DFT results

PET-OMat-S+D3(BJ) (machine-learned potential) run on Ta₃VSe₁₀ (space group Amm2) finished: cell volume V = 876.1 Å³, number of atoms in the cell = 28